Calculated properties

RbAg2TaBr8 (space group No. 2) | r²SCAN+rVV10 | volume 31.9 Å³ per atom